Calculated properties

r2SCAN+rVV10 gives C5H10N7NaO2 [P-1] a field gradient Vzz (Na) of 1.41 ×10²¹ V/m², a field gradient's asymmetry (Na) of 0.34, a quadrupole coupling size (Na) of 3.55 MHz and a highest NQR line (Na) of 1.81 MHz.